First-principles data

| Crystal | Space group | Theory | Result |
|---|---|---|---|
| BaNiO8S2 | R-3 | DFT (r2SCAN) | cell volume V (hexagonal axes) 447.6 Å³; number of atoms in the cell 36 |
| Nb3Cr intermetallic | P4/mmm | hybrid DFT (HSE06) | unit cell volume 64.87 Å³; number of formula units Z 1 |
| NaRhBi intermetallic | I4/mmm | r2SCAN+rVV10 | cell volume V 267.8 Å³; number of atoms in the cell 12 |
| Bi5S3SbTe6 | Cm | r2SCAN+D3(BJ)+SOC | unit cell volume 954.1 Å³; number of formula units Z 2; volume per atom 31.80 Å³ |
| ordered Mg1.5Zn0.5SiO4 | P-3m1 | rigid-ion Morse (force field) | unit cell volume 149.4 Å³; number of atoms in the cell 14; volume per atom 10.67 Å³ |
| CsCl-type TaW | - | DFT (r2SCAN) | cell volume V 33.58 Å³; number of formula units Z 1; volume per atom 16.79 Å³ |
| rock-salt CNb | Fm-3m | SevenNet-0 (machine-learned potential) | conventional cell volume 91.41 Å³; number of formula units Z 4; volume per atom 11.43 Å³ |
| HgAl2S4 | Fd-3m | DFT (r2SCAN) | conventional cell volume (Z = 8) 1098 Å³ |
| Li4O7P2 | P-1 | DFT (r2SCAN) | cell volume V (Z = 2) 283.1 Å³; volume per atom 10.89 Å³ |
| CoHf3SSeTi3 | P-6 | DFT-PBEsol | unit cell volume 143.2 Å³; number of atoms in the cell 9; volume per atom 15.91 Å³ |
| C3GeSn2 | P3m1 | r2SCAN-L | unit-cell volume 177.8 Å³; number of atoms in the cell 12; volume per atom 14.82 Å³ |
| Ti2Mo13 intermetallic | P-1 | DFT (r2SCAN) | volume of the conventional unit cell 234.1 Å³; number of atoms in the cell 15 |
| Hf2Zr3Zn intermetallic | P4/mmm | PET-OMat-S (machine-learned potential) | volume of the unit cell 129.6 Å³; number of formula units Z 1 |
| As4BeMgSi2 | I-4 | DFT-PBEsol | unit cell volume (16 atoms) 337.3 Å³ |
| Co3GeSi | Cm | DFT-PBEsol | unit cell volume 118.3 Å³; number of atoms in the cell 10 |
| Ge2SSe3 | I212121 | r2SCAN+rVV10 | unit cell volume 608.4 Å³; number of formula units Z 4 |
| cadmium zinc oxide CdZn5O6 | Cm | AM05 | cell volume V (24 atoms) 299.9 Å³ |
| Pb4SSeTe2 | I4/mmm | DFT (r2SCAN) | unit-cell volume 1013 Å³; number of formula units Z 4; volume per atom 31.66 Å³ |
| cesium copper gold iodide Cs2CuAuI6 | I4/mmm | DFT (r2SCAN) | volume of the unit cell 827.0 Å³; number of atoms in the cell 20 |
| NiO6Sb2 | P42/mnm | DFT-PBEsol | cell volume V (Z = 2) 201.2 Å³ |
| Hg2S4Si | I-42m | hybrid DFT (HSE06) | unit cell volume (14 atoms) 349.6 Å³; volume per atom 24.97 Å³ |
| HgPb3S3Se | R3m | rSCAN | volume of the unit cell (hexagonal axes) 614.2 Å³; number of atoms in the cell 24 |
| InB3N2As2 | Pmm2 | HSE06+D3 | volume of the conventional unit cell 124.3 Å³; number of formula units Z 1 |
| CaCu2O2 | I41/amd | DFT (r2SCAN) | volume of the unit cell (Z = 4) 261.2 Å³ |